Computed values

Crystal & Symmetry & System & Theory & Isomer shift against a source in SmPd3 (Gd) [mm/s] & Quadrupole coupling (Gd) [mm/s] & Field gradient Vzz (Gd) [×10²¹ V/m²] & Field gradient's asymmetry (Gd) \\
\hline
NaGdPd$_2$F$_8$ & I422 & 155Gd Mössbauer parameters & DFT (r2SCAN) & 0.63 & 5.50 & 12.5 & 0.00 \\